WC run on cubic CuLi₃ (space group Fm3̄m, #225) finished: lowest optical phonon at the zone centre (negative if imaginary) = 172.7 cm⁻¹
EAM (force field) run on orthorhombic Au₅Pd (space group Cmmm, #65), at the lattice parameters of NiAu₅ finished: lowest optical phonon at the zone centre (negative if imaginary) = 77.58 cm⁻¹
DFT (r2SCAN) run on monoclinic Br₂Cl₄Cs₂Hf (space group C2/m, #12) finished: lowest optical phonon at the zone centre (negative if imaginary) = 34.80 cm⁻¹, mean electronic relative permittivity = 2.958, long-wavelength refractive index (mean over directions) = 1.720
DFT-PBEsol run on cubic In₂MgSr (space group Fm3̄m, #225) finished: lowest optical phonon at the zone centre (negative if imaginary) = 76.58 cm⁻¹
MACE-MPA-0 (machine-learned potential) run on Pb3CaO4 (space group Cmmm) finished: lowest optical phonon at the zone centre (negative if imaginary) = -153.3 cm⁻¹
SevenNet-0 (machine-learned potential) run on rhombohedral AsTeY₂ (space group R3m, #160) finished: lowest optical phonon at the zone centre (negative if imaginary) = 92.28 cm⁻¹
PET-MAD-S 1.6 (machine-learned potential) run on trigonal CCl₂In₂ (space group P3̄m1, #164) finished: lowest optical phonon at the zone centre (negative if imaginary) = 76.53 cm⁻¹
DFT (r2SCAN) run on tetragonal CoNi₂PtSi₄ (space group I4mm, #107) finished: lowest optical phonon at the zone centre (negative if imaginary) = 83.48 cm⁻¹
DFT-PBEsol run on SrLa2ZrO6 (space group R-3) finished: lowest optical phonon at the zone centre (negative if imaginary) = 116.4 cm⁻¹, mean electronic relative permittivity = 4.506, long-wavelength refractive index (mean over directions) = 2.123, birefringence (extraordinary less ordinary index) = -0.033
DFT (r2SCAN) run on rhombohedral GaN₅Sc₃Y (space group R3m, #160) finished: lowest optical phonon at the zone centre (negative if imaginary) = 86.51 cm⁻¹
MACE-MPA-0 (machine-learned potential) run on tetragonal Fe₄HfSi₃ (space group P4/mmm, #123), under biaxial strain of -1% in the (001) plane finished: lowest optical phonon at the zone centre (negative if imaginary) = 151.7 cm⁻¹
DFT-PBEsol run on 3R β-CCuNS, under uniaxial strain of +2% in the [112̄0] direction, other dimensions fixed finished: lowest optical phonon at the zone centre (negative if imaginary) = 126.2 cm⁻¹, mean electronic relative permittivity = 4.971, long-wavelength refractive index (mean over directions) = 2.230
DFT (r2SCAN) run on monoclinic ordered HgIn₀.₅Al₀.₅Br₂ (space group Cm, #8) finished: lowest optical phonon at the zone centre (negative if imaginary) = 10.55 cm⁻¹, mean electronic relative permittivity = 4.844, long-wavelength refractive index (mean over directions) = 2.201
DFT (r2SCAN) run on orthorhombic GePdSiV (space group Pmn2₁, #31) finished: lowest optical phonon at the zone centre (negative if imaginary) = 102.6 cm⁻¹
DFT-PBEsol run on rhombohedral HfO₃Zn (space group R3c, #161), +0.75% uniaxial deformation along [11̄00] finished: lowest optical phonon at the zone centre (negative if imaginary) = 77.37 cm⁻¹, mean electronic relative permittivity = 4.837, long-wavelength refractive index (mean over directions) = 2.199
DFT-PBEsol run on Tl2BaSn2Te4 (space group C2/m) finished: lowest optical phonon at the zone centre (negative if imaginary) = 22.77 cm⁻¹
DFT (r2SCAN) run on monoclinic Mg₄N₆PSb (space group Cm, #8) finished: lowest optical phonon at the zone centre (negative if imaginary) = 184.8 cm⁻¹, mean electronic relative permittivity = 4.450, long-wavelength refractive index (mean over directions) = 2.110
DFT-PBEsol run on O₄SiZn₂-II finished: lowest optical phonon at the zone centre (negative if imaginary) = 101.2 cm⁻¹, mean electronic relative permittivity = 3.506, long-wavelength refractive index (mean over directions) = 1.873, birefringence (extraordinary less ordinary index) = -0.024 [measured: O4SiZn2 (willemite, R-3): refractive index = 1.691 (at 589 nm); O4SiZn2 (β): size of the birefringence = 0.009 (at 589 nm)]
rVV10 run on trigonal PtS₂SnTe₂ (space group P3m1, #156), under biaxial strain of +2% in the (0001) plane finished: lowest optical phonon at the zone centre (negative if imaginary) = 26.10 cm⁻¹
PET-OMat-S (machine-learned potential) run on TiMo2TaSi4 (space group Pmm2) finished: lowest optical phonon at the zone centre (negative if imaginary) = 56.29 cm⁻¹
r²SCAN+D3(BJ) run on orthorhombic BCl₂F (space group Cmcm, #63), 6 GPa finished: lowest optical phonon at the zone centre (negative if imaginary) = 76.43 cm⁻¹
Stillinger-Weber (force field) run on rhombohedral ordered Zn₀.₂₅Hg₀.₇₅S (space group R3m, #160) finished: lowest optical phonon at the zone centre (negative if imaginary) = 39.26 cm⁻¹
DFT-PBEsol run on rhombohedral ordered Mg₀.₈Zn₀.₂S₀.₆Se₀.₄ (space group R3m, #160), ε_biax = +1% in the (0001) plane, all other strains zero finished: lowest optical phonon at the zone centre (negative if imaginary) = 35.50 cm⁻¹, mean electronic relative permittivity = 4.838, long-wavelength refractive index (mean over directions) = 2.200, birefringence (extraordinary less ordinary index) = -0.058
DFT-PBEsol run on Cs2CaH2F2 (space group I4/mmm) finished: lowest optical phonon at the zone centre (negative if imaginary) = 50.98 cm⁻¹, mean electronic relative permittivity = 2.898, long-wavelength refractive index (mean over directions) = 1.702, birefringence (extraordinary less ordinary index) = -0.014
DFT (LDA) run on tetragonal ordered CaIn₀.₅Ga₀.₅N (space group P4mm, #99) finished: lowest optical phonon at the zone centre (negative if imaginary) = 108.6 cm⁻¹
DFT (r2SCAN) run on ZnGa2Se2 (space group R-3m) finished: lowest optical phonon at the zone centre (negative if imaginary) = 15.47 cm⁻¹, mean electronic relative permittivity = 8.041, long-wavelength refractive index (mean over directions) = 2.836
r²SCAN+D3(BJ) run on V2TiMoS8 (space group Pmm2) finished: lowest optical phonon at the zone centre (negative if imaginary) = 31.04 cm⁻¹
DFT (r2SCAN) run on trigonal Ga₅InP₃Sb₃ (space group P3m1, #156), 1 GPa finished: lowest optical phonon at the zone centre (negative if imaginary) = 27.23 cm⁻¹
EAM (force field) run on cubic Au₃Cu (space group Pm3̄m, #221) finished: lowest optical phonon at the zone centre (negative if imaginary) = 83.38 cm⁻¹
DFT (r2SCAN) run on monoclinic NbP₂ (space group C2/m, #12), +1.2% uniaxial deformation along [010] finished: lowest optical phonon at the zone centre (negative if imaginary) = 172.6 cm⁻¹
DFT-PBEsol run on orthorhombic Mg₂O₄Pt (space group Imma, #74) finished: lowest optical phonon at the zone centre (negative if imaginary) = 134.3 cm⁻¹, mean lattice thermal conductivity at 300 K = 38.92 W/(m K), mean lattice thermal conductivity at 300 K with a single isotope of each element = 39.67 W/(m K)
PET-MAD-S 1.6+D3(BJ) (machine-learned potential) run on CaSF6 (space group C2) (remark: doubtful: it relaxed to a cell whose proportions differ from the given one's by over 8%) finished: lowest optical phonon at the zone centre (negative if imaginary) = 71.47 cm⁻¹